First-principles data

Q: What does r2SCAN+rVV10 give for non-crystalline antimony-tellurium-selenium-sulfur (52 at.% Sb, 14 at.% Te, 21 at.% Se and 13 at.% S) (remark: a learned potential made the glass)?
A: The S_vib(300 K) is 5.48 k_B per atom and the zero-point energy is 21.7 meV atom⁻¹.

Task: estimate the r2SCAN+rVV10 result for non-crystalline arsenic-antimony-tellurium-selenium (17 at.% As, 24 at.% Sb, 8 at.% Te and 51 at.% Se) (remark: a learned potential made the glass).
Answer: S_vib(300 K) 5.36 k_B per atom and zero-point energy 22.7 meV atom⁻¹

Q: What does r2SCAN+rVV10 give for non-crystalline Si0.853C0.147:H (25 at.% H, density 2.160 g/cm³) (remark: a learned potential made the glass; the alloy has partly unmixed)?
A: The S_vib(300 K) is 1.85 k_B per atom and the zero-point energy is 118 meV atom⁻¹.

Task: estimate the r2SCAN+rVV10 result for amorphous Sb31Ge11S33Se25 (remark: a learned potential made the glass).
Answer: S_vib(300 K) 4.73 k_B per atom and zero-point energy 29.5 meV atom⁻¹

Task: estimate the r2SCAN+rVV10 result for non-crystalline Al-B-Si-O (cation ratio Al:B:Si = 38:37:25) (remark: a learned potential made the glass).
Answer: S_vib(300 K) 1.64 k_B per atom and zero-point energy 108 meV atom⁻¹

Task: estimate the r2SCAN+rVV10 result for non-crystalline germanium-silicon-selenium-sulfur (19 at.% Ge, 28 at.% Si, 40 at.% Se and 13 at.% S) (remark: a learned potential made the glass).
Answer: S_vib(300 K) 3.93 k_B per atom and zero-point energy 40.5 meV atom⁻¹

Q: What does r2SCAN+rVV10 give for amorphous Si35In12Te53 (remark: a learned potential made the glass)?
A: The S_vib(300 K) is 4.82 k_B per atom and the zero-point energy is 31.8 meV atom⁻¹.

Q: What does r2SCAN+rVV10 give for non-crystalline Si0.833C0.077N0.09:H (22 at.% H, density 2.010 g/cm³) (remark: a learned potential made the glass; the alloy has partly unmixed)?
A: The S_vib(300 K) is 1.98 k_B per atom and the zero-point energy is 111 meV atom⁻¹.

Task: estimate the r2SCAN+rVV10 result for non-crystalline Si27.2Al12.2O36.4N24.2 (remark: a learned potential made the glass).
Answer: S_vib(300 K) 1.43 k_B per atom and zero-point energy 104 meV atom⁻¹

Q: What does r²SCAN give for amorphous iron-cobalt-boron (76 at.% Fe, 14 at.% Co and 10 at.% B) (remark: a learned potential made the glass; some cells are partly ordered)?
A: The S_vib(300 K) is 3.24 k_B per atom and the zero-point energy is 42.7 meV atom⁻¹.

Task: estimate the r²SCAN result for amorphous Co81Ta19 (remark: a learned potential made the glass).
Answer: S_vib(300 K) 3.86 k_B per atom and zero-point energy 33.5 meV atom⁻¹

Q: What does r²SCAN give for amorphous cobalt-zirconium-boron (69 at.% Co, 7 at.% Zr and 24 at.% B) (remark: a learned potential made the glass)?
A: The S_vib(300 K) is 2.98 k_B per atom and the zero-point energy is 50.4 meV atom⁻¹.

Task: estimate the r2SCAN+rVV10 result for non-crystalline Si-Zr-B-O (cation ratio Si:Zr:B = 62:23:15) (remark: a learned potential made the glass; the cells have voids).
Answer: S_vib(300 K) 1.84 k_B per atom and zero-point energy 99.0 meV atom⁻¹

Q: What does r2SCAN+rVV10 give for non-crystalline Ta-Ba-O (cation ratio Ta:Ba = 60:40) (remark: a learned potential made the glass)?
A: The S_vib(300 K) is 2.93 k_B per atom and the zero-point energy is 63.2 meV atom⁻¹.

Task: estimate the r2SCAN+rVV10 result for amorphous zirconium barium oxynitride (Zr0.53Ba0.47O0.931N0.399) (remark: a learned potential made the glass).
Answer: S_vib(300 K) 3.05 k_B per atom and zero-point energy 55.3 meV atom⁻¹

Q: What does r2SCAN+rVV10 give for non-crystalline germanium-antimony-tellurium (16 at.% Ge, 48 at.% Sb and 36 at.% Te) (remark: a learned potential made the glass)?
A: The S_vib(300 K) is 5.75 k_B per atom and the zero-point energy is 19.2 meV atom⁻¹.